According to PBE, GePt3Si3Zr (Pm) has a unit cell volume (Z = 1) of 131.0 Å³.
According to HSE06, CIn2O5 (P1) has a conventional cell volume (Z = 1) of 101.7 Å³.
According to r2SCAN, CuGe2LaNi (I-4m2) has a cell volume (10 atoms) of 176.4 Å³.
At the r2SCAN level, Tb2Pd2In (Immm) shows a unit cell volume of 220.6 Å³ and a number of atoms in the cell of 10.
At the PBE level, Br5Pb2Rb (I4/mcm) shows a volume of the unit cell (32 atoms) of 1127 Å³.
At the PET-OMAD-S (machine-learned potential) level, CSb4Zr4 (I4/mmm) shows a volume of the unit cell of 537.7 Å³ and a number of atoms in the cell of 18.
At the PBE level, HfS4Sn (Cmmm) shows a unit-cell volume (12 atoms) of 281.8 Å³ and a volume per atom of 23.48 Å³.
At the PW91 level, cubic GeTe (Fm-3m) shows a volume of the unit cell (8 atoms) of 218.1 Å³.
According to r2SCANh, GaNO2Zn2 (Cmc2_1) has a unit cell volume of 279.1 Å³, a number of atoms in the cell of 24 and a volume per atom of 11.63 Å³.
At the PBE level, GaAlAsSb (Pmm2) shows a cell volume (4 atoms) of 107.2 Å³.
At the r2SCAN level, Y3Ni4 (Cmcm) shows a conventional cell volume (Z = 4) of 507.9 Å³ and a volume per atom of 18.14 Å³.
At the r2SCAN+U+rVV10 level, Br8CoFe2 (C2/m) shows a cell volume of 651.0 Å³, a number of atoms in the cell of 22 and a volume per atom of 29.59 Å³.
At the r2SCAN level, AuN40Si29 (Pm) shows a cell volume (70 atoms) of 740.6 Å³ and a volume per atom of 10.58 Å³.
At the PBEsol level, I5Li3Tl2 (C2/m) shows a conventional cell volume of 650.1 Å³ and a number of formula units Z of 2.
At the Stillinger-Weber (force field) level, Hg6S2Se3Te (Pm) shows a cell volume V of 334.9 Å³, a number of formula units Z of 1 and a volume per atom of 27.91 Å³.
At the PBE level, Fe2O3 (Cc) shows a cell volume (Z = 4) of 301.6 Å³.
According to r2SCAN, jeppeite (K2O13Ti6) has a unit cell volume (Z = 2) of 533.0 Å³.
According to HSE06+D3, LiGaBr4 (P21/c) has a unit-cell volume (24 atoms) of 651.6 Å³.
At the MACE-MPA-0 (machine-learned potential) level, BaPtTeS6 (P312) shows a unit-cell volume of 248.6 Å³ and a number of atoms in the cell of 9.
At the r2SCAN level, CuGa2In2O8Zn (Pm) shows a cell volume (Z = 1) of 163.5 Å³ and a volume per atom of 11.68 Å³.
At the PBE level, AlPt6Zn (P4/mmm) shows a unit-cell volume of 120.7 Å³ and a number of formula units Z of 1.
At the PBEsol level, Sc2AlInN4 (Pmm2) shows a unit-cell volume (8 atoms) of 87.34 Å³.
At the r2SCANh level, Sc5Si3 (P63/mcm) shows a unit cell volume of 313.3 Å³ and a number of atoms in the cell of 16.
At the LDA level, S (P3_221) (remark: doubtful: it relaxed to a cell whose proportions differ from the given one's by over 8%) shows a unit cell volume of 62.20 Å³, a number of atoms in the cell of 3 and a volume per atom of 20.73 Å³.
According to r2SCAN, AuF6P (C2/c) (remark: doubtful: it relaxed to a cell whose proportions differ from the given one's by over 8%) has a cell volume (Z = 4) of 434.6 Å³.
According to r2SCAN+rVV10, KTe2V (P-3m1) has a unit cell volume of 116.6 Å³ and a number of formula units Z of 1.
At the HSE06 level, Ba2Lu2O5 (P4/mmm) shows a volume of the conventional unit cell of 155.4 Å³ and a number of atoms in the cell of 9.
At the PET-OMat-S (machine-learned potential) level, Ca2TiCrO6 (P4/mmm) shows a unit cell volume (Z = 1) of 114.2 Å³.
At the r2SCAN level, PrAgBi2 (P4/nmm) shows a volume of the unit cell (Z = 2) of 223.0 Å³.
At the PBEsol level, AgAu2Ca2In3Y (Amm2) shows a volume of the conventional unit cell (18 atoms) of 408.3 Å³.
According to LDA, ζ-FeZn13 has a unit-cell volume (28 atoms) of 358.3 Å³ and a volume per atom of 12.80 Å³.
At the r2SCAN level, CNTi2 (Pmm2) shows a volume of the unit cell of 41.03 Å³ and a number of formula units Z of 1.